Task: estimate the HSE12s result for ZrTiCo₂Si₂ [Imma, no. 74].
Answer: mean density of states in a window of roughly ±0.4 eV centred on E_F 0.438 states/eV per atom, frequency of the highest optical mode at Γ in the computed cell 446.2 cm-1 and energy of mixing ΔE_mix (reference states: ZrCoSi and TiCoSi, both in space group P4/nmm) 26.45 meV per atom